First-principles data

Formula; Symmetry; Case; Method; Distance from N to its farthest first-shell neighbor [angstrom]; ε_zz (z normal to the (010) plane) [%]
B₃Ga₂N₅; Cm, #8; +1.5% (010) biaxial strain; HSE06 hybrid DFT; 1.711; -0.590